Simulation summary

compound, space group, theory, "cell volume (hexagonal axes, 108 atoms) [Å³]"
NaSn2(PO4)3, R-3c, r²SCAN, 1448